cubic CaPtGe in P2₁3 by r2SCAN → net magnetisation 0.00 μB per formula unit
Ba3CoS5 in I4/mcm by r2SCAN → net magnetisation 0.00 μB per formula unit
tetragonal MnO in I4̄m2 by r2SCAN → total magnetization per formula unit 0.00 μ_B
Ta5VCrGa in Pmm2 by r2SCAN (remark: doubtful; another spin order may be lower) → net magnetic moment 0.62 μB per formula unit
tetragonal CaLa₂Gd₂MgSi₂O₁₂ in I4₁/acd by r2SCAN (remark: the magnetic order is undecided) → net magnetisation 14.0 μB per formula unit
Li2B4O7 in C2 by PBE → magnetic moment 0.00 μB/formula unit
monoclinic BeMn₄Se₂Te₃ in Cm by PBEsol (remark: not the ground state) → total magnetization per formula unit 19.70 μ_B
rhombohedral Ti₄Ni₃Rh in R3̄m by r2SCAN → magnetic moment 1.61 μB per formula unit
hexagonal MnPtIn in P6₃/mmc by r2SCAN → magnetic moment 4.19 μB per formula unit
tetragonal Cr₂NiIr₅ in I4/mmm by r2SCAN+rVV10 (remark: another spin order may be lower) → magnetic moment 2.98 μB per formula unit
tetragonal ErFe₂Si₂ in I4/mmm by MS-B86bl → magnetic moment 4.09 μB/formula unit
monoclinic Ru₂AgCuNi₂ in Pm by HSEsol (remark: another spin order may be lower) → total spin moment per formula unit 5.61 μB
cubic Ba₃BeS₄ in I4̄3m by PBE → magnetic moment 0.00 μB per formula unit
orthorhombic Gd₁₂Ru₂Cu₃Ag₂ in Imm2 by r2SCAN (remark: the magnetic order is undecided) → magnetic moment 91.62 μB per formula unit
orthorhombic BaCa₂Au in Cmcm by r2SCAN → net magnetic moment 0.13 μB per formula unit
tetragonal Cu₂ZnO₄ in I4₁/amd by r2SCAN+U → magnetic moment 0.00 μB/formula unit
Mn9Be4Ga3 in P4/mmm by r2SCAN → magnetic moment 19.32 μB/formula unit
cubic Co₃MnTe₄ in P4̄3m by r2SCAN → magnetic moment 0.00 μB per formula unit
orthorhombic Hf₂CoPt₃Si₄ in C222 by PBEsol (remark: another spin order may be lower) → total magnetic moment 0.67 μB per formula unit
monoclinic La₃Bi₅O₈Te₄ in Cm by r2SCAN+D4 → net moment 0.00 μB/formula unit
cubic La₂MgTl in Fm3̄m by PBEsol → magnetic moment per formula unit 0.00 μB
Ca2CrNbO6 in P21/m by PBE+U → magnetic moment per formula unit 0.00 μB
Cd2AsI in I-42d by r2SCAN → magnetic moment 0.00 μB per formula unit
AgIn5Se8 in F-43m by r2SCAN+rVV10 → total magnetic moment per formula unit 0.00 μB